DFT results

## YbPb (P4/mmm)
r2SCAN results
C11: 78.7 GPa
C12: 25.3 GPa
C13: 30.6 GPa
C33: 82.7 GPa
C44: 22.2 GPa
C66: 18.8 GPa

## ordered TiFeCoIn0.5Ga0.5 (P-4m2)
r2SCAN results
C11: 267 GPa
C12: 49.6 GPa
C13: 96.9 GPa
C33: 236 GPa
C44: 106 GPa
C66: 52.6 GPa

## C12H11IO4 (P-1)
r2SCAN+rVV10 results
C24: 3.4 GPa
C25: 0.2 GPa
C26: -6.8 GPa
C34: -0.3 GPa
C35: -2.4 GPa
C36: -0.5 GPa

## V3OF5 (C2/m)
r2SCAN+U results
C46: 16.9 GPa

## MnTi4N5 (I4/mmm)
r2SCAN results
C11: 523 GPa
C12: 164 GPa
C13: 143 GPa
C33: 475 GPa
C44: 170 GPa
C66: 218 GPa

## Sr6IrCu (C2/m)
r2SCAN+rVV10 results
C46: 0.2 GPa

## Cr2(PO4)(P2O7) (C2/c)
r2SCAN+U results
C11: 142 GPa
C12: 61.9 GPa
C13: 39.8 GPa
C22: 192 GPa
C23: 77.3 GPa
C33: 149 GPa

## HfTaP (Pnma)
r2SCAN results
C11: 331 GPa
C12: 167 GPa
C13: 88.5 GPa
C22: 302 GPa
C23: 136 GPa
C33: 350 GPa

## WO(AsO4) (C2/c)
r2SCAN+U results
C46: -7.2 GPa

## CoPtSe4 (C2/m)
r2SCAN+rVV10 results
C11: 76.2 GPa
C12: 48.9 GPa
C13: 48.1 GPa
C22: 172 GPa
C23: 49.0 GPa
C33: 142 GPa

## Mg4Pt2Ag3 (C2/m)
r2SCAN results
C44: 26.4 GPa
C55: 24.6 GPa
C66: 46.2 GPa
C15: 31.6 GPa
C25: -28.6 GPa
C35: -2.3 GPa

## MgMn3TiO8 (C2/m)
r2SCAN+U results
C44: 24.5 GPa
C55: 32.3 GPa
C66: 107 GPa
C15: 0.6 GPa
C25: 1.9 GPa
C35: 2.2 GPa

## Y2FeB10 (Pbam)
r2SCAN results
C11: 356 GPa
C12: 157 GPa
C13: 41.4 GPa
C22: 371 GPa
C23: 41.6 GPa
C33: 482 GPa

## La3Zn2Si2 (Immm)
r2SCAN results
C11: 140 GPa
C12: 34.7 GPa
C13: 37.6 GPa
C22: 110 GPa
C23: 41.6 GPa
C33: 116 GPa

## Zn2MnTeO6 (C2/c)
r2SCAN+U results
C44: 65.6 GPa
C55: 43.6 GPa
C66: 29.8 GPa
C15: -4.6 GPa
C25: 12.8 GPa
C35: -18.3 GPa

## Ti(H2PO4)(PO4) (P21/c)
r2SCAN+rVV10 results
C46: -2.3 GPa

## Y3ZrP4 (Cmmm)
r2SCAN results
C44: 56.2 GPa
C55: 104 GPa
C66: 56.9 GPa

## Pd13Se2 (P-1)
r2SCAN results
C24: -4.5 GPa
C25: 15.8 GPa
C26: -2.3 GPa
C34: -5.5 GPa
C35: -2.5 GPa
C36: 2.3 GPa

## C4H3KN2O4 (C2/c)
r2SCAN+rVV10 results
C46: -2.5 GPa

## Fe3S8 (R-3)
r2SCAN results
C11: 217 GPa
C12: 48.9 GPa
C13: 54.2 GPa
C33: 211 GPa
C44: 106 GPa
C14: 19.8 GPa

## GaTeCl (Pnnm)
r2SCAN+rVV10 results
C11: 47.1 GPa
C12: 8.9 GPa
C13: 20.4 GPa
C22: 28.0 GPa
C23: 7.1 GPa
C33: 71.6 GPa

## Y2OSe2 (Ibam)
r2SCAN results
C44: 29.4 GPa
C55: 49.1 GPa
C66: 32.4 GPa

## nickel cobalt pyrophosphate (NiCoP2O7) (C2)
r2SCAN+U results
C11: 249 GPa
C12: 76.9 GPa
C13: 106 GPa
C22: 234 GPa
C23: 133 GPa
C33: 231 GPa

## Sc2RuAl (P4/mmm)
r2SCAN results
C11: 202 GPa
C12: 69.3 GPa
C13: 80.2 GPa
C33: 135 GPa
C44: 77.1 GPa
C66: 73.8 GPa

## LaCuIn2 (I4/mmm)
r2SCAN results
C11: 106 GPa
C12: 46.6 GPa
C13: 39.4 GPa
C33: 87.9 GPa
C44: 33.1 GPa
C66: 36.8 GPa

## BaAlF5 (P212121)
r2SCAN results
C44: 27.1 GPa
C55: 26.2 GPa
C66: 45.3 GPa

## CuMg2V2O8 (P21/c)
r2SCAN results
C11: 215 GPa
C12: 87.8 GPa
C13: 65.9 GPa
C22: 208 GPa
C23: 80.4 GPa
C33: 182 GPa

## Mg2(SeO3)F2 (Pnma)
r2SCAN results
C11: 148 GPa
C12: 42.4 GPa
C13: 41.0 GPa
C22: 196 GPa
C23: 42.9 GPa
C33: 119 GPa

## Mg2SbN (R-3m)
r2SCAN results
C11: 206 GPa
C12: 59.5 GPa
C13: 13.6 GPa
C33: 154 GPa
C44: 16.9 GPa
C14: -9.0 GPa

## Zr7O8N4 (P-1)
r2SCAN results
C24: 12.4 GPa
C25: -4.5 GPa
C26: 20.8 GPa
C34: 37.8 GPa
C35: 7.7 GPa
C36: -17.1 GPa

## BaYAgTe2Se (C2/m)
r2SCAN+rVV10 results
C46: 0.3 GPa

## YAgZnIn (F-43m)
r2SCAN results
C11: 107 GPa
C12: 66.7 GPa
C44: 42.5 GPa